Simulation summary

| formula | symmetry | method | bulk modulus [GPa] | experiment |
|---|---|---|---|---|
| ZrSn2 | Fddd | r2SCAN meta-GGA | 95 | - |
| rhombohedral CSY2 | R3m, No. 160 | DFT (PBEsol) | 111 | - |
| ScFe6Ga6 | Immm | r2SCAN meta-GGA | 131 | - |
| monoclinic NbO(PO4) (niobium oxide phosphate) | Cc, No. 9 | r2SCAN meta-GGA | 67 | - |
| tetragonal AgGaSe2 (silver gallium diselenide) | P42/m, No. 84 | HSE06 hybrid DFT | 6 | AgGaSe2 (chalcopyrite, I-42d): bulk modulus 65 GPa |
| BeGaAsTe | R3m | r2SCAN meta-GGA | 65 | - |
| MgHgTe2 | R3m | r2SCAN+rVV10 | 41 | - |
| monoclinic Ag7Al3 | C2/m, No. 12 | EAM (force field) | 99 | - |
| TiMo2N4 | Cm | r2SCAN meta-GGA | 261 | - |
| monoclinic Co3Ni2Ta2 | C2/m, No. 12 | r2SCAN meta-GGA | 187 | - |
| orthorhombic B4CoTi | Cmmm, No. 65 | r2SCAN meta-GGA | 264 | - |
| monoclinic Ca2P3Zn2 | C2/m, No. 12 | r2SCAN meta-GGA | 69 | - |
| trigonal BaGa2Pt2Y | P-3m1, No. 164 | r2SCAN meta-GGA | 78 | - |
| tetragonal Cl6Cs2NiTl | P4/mmm, No. 123 | r2SCAN+rVV10 | 35 | - |
| orthorhombic BaSm2Te4 | Pnma, No. 62 | r2SCAN+rVV10 | 41 | - |
| SrAgP | P63/mmc | r2SCAN meta-GGA | 62 | - |
| Ti3AlCN | P-3m1 | r2SCAN meta-GGA | 177 | Ti3AlCN (MAX 312, P63/mmc): bulk modulus 219 GPa (anvil cell compression) |
| rhombohedral HoS2Tl | R-3m, No. 166 | r2SCAN+rVV10 | 54 | - |
| monoclinic Ag2Au3Mg2 | C2/m, No. 12 | r2SCAN meta-GGA | 102 | - |
| triclinic Al2Mo2V5 | P-1, No. 2 | r2SCAN meta-GGA | 163 | - |
| rhombohedral B4C | R-3m | vdW-DF2 | 214 | bulk modulus 254 GPa (rhombohedral, 298 K) |
| SnSiC | I-4m2 | PET-OMat-S (machine-learned potential) | 97 | - |
| Ta3Nb13 | Amm2 | r2SCAN meta-GGA | 180 | - |
| BaAgAu2Ga | I-4m2 | r2SCAN meta-GGA | 66 | - |